{"compound": "As2Te5", "space_group": "C2/m", "method": "r2SCAN+rVV10", "avg. Bader charge (As) [e]": 0.05, "avg. Bader charge (Te) [e]": -0.02}